Simulation summary

At the MS-PBEl level, EuAg2Si2 (space group I4/mmm) shows a magnetization M of 1.4 Bohr magnetons per atom. According to r2SCAN+rVV10, Y₅CuBi₃ (space group P6̄2m, No. 189) has a magnetization M of 0.2 Bohr magnetons per atom. According to r2SCAN, GeMo₂N₄ (space group R3m, No. 160) has a magnetization M of 0.0 Bohr magnetons per atom. At the r2SCAN level, V₃Cr₂Ru₃ (space group Immm, No. 71) shows a magnetization M of 0.0 Bohr magnetons per atom. According to rVV10, a (100)-oriented surface of CaMnIrGe₂ (space group I4̄m2, No. 119) (film thickness 6.0 Å) has a magnetization M of 0.6 Bohr magnetons per atom. At the r2SCAN+U level, CuMnTeO6 (space group Pc) shows a magnetization M of 0.2 Bohr magnetons per atom. According to r2SCAN, MnFe₂Ge₃ (space group Cmmm, No. 65) has a magnetization M of 0.0 Bohr magnetons per atom. According to r2SCAN+rVV10, Li3Sr2CaBi3 (space group P63/mcm) has a magnetization M of 0.0 Bohr magnetons per atom. According to r2SCAN, Rb12Na (space group Im-3) has a magnetization M of 0.0 Bohr magnetons per atom. At the HSE06 level, pyrite-type RhSe2 (space group Pa-3) shows a magnetization M of 0.3 Bohr magnetons per atom. At the r2SCAN level, Y₃MgNi (space group P2₁/m, No. 11) shows a magnetization M of 0.0 Bohr magnetons per atom. At the r2SCAN level, V₂PdPt₉ (space group P4/mmm, No. 123) shows a magnetization M of 0.0 Bohr magnetons per atom. At the r2SCAN level, RbPu(CO₃)₂ (space group C2/c, No. 15) shows a magnetization M of 0.0 Bohr magnetons per atom. According to r2SCAN+U, Ca2MnO3 (space group I4/mmm) has a magnetization M of 0.0 Bohr magnetons per atom. According to r2SCAN, V₃BO (space group Cmcm, No. 63) has a magnetization M of 0.0 Bohr magnetons per atom. According to r2SCANh, ZnI₃ (space group C2, No. 5) has a magnetization M of 0.0 Bohr magnetons per atom. At the r2SCAN+rVV10 level, Zn(IO₃)(OH) (space group Cc, No. 9) shows a magnetization M of 0.0 Bohr magnetons per atom. According to HSE06, Ca₂IrZnO₆ (space group C2/m, No. 12) has a magnetization M of 0.3 Bohr magnetons per atom. According to r2SCAN+U, Cs₄UBr₇ (space group C2/m, No. 12) has a magnetization M of 0.2 Bohr magnetons per atom. According to r2SCAN+rVV10, CdIn2P2Te (space group Imm2) has a magnetization M of 0.0 Bohr magnetons per atom. At the r2SCAN+U level, NiTi₂O₅ (space group Cmcm, No. 63) shows a magnetization M of 0.0 Bohr magnetons per atom. According to PBEsol+SOC, the (100) surface of Np2Pd2In (space group P4/mbm) (3.8 Å film) (remark: not the ground state) has a magnetization M of 1.6 Bohr magnetons per atom. According to HSE06, Fe₃InO₆ (space group Pc, No. 7) has a magnetization M of 0.0 Bohr magnetons per atom. At the WC level, CoPtPd₂ (space group I4̄m2, No. 119) shows a magnetization M of 0.7 Bohr magnetons per atom. At the r2SCAN+rVV10 level, Tl₃Ta₂O₆ (space group P6₃/mcm, No. 193) shows a magnetization M of 0.0 Bohr magnetons per atom. At the r2SCAN level, AlGe₂N₃ (space group Pmn2₁, No. 31) shows a magnetization M of 0.0 Bohr magnetons per atom.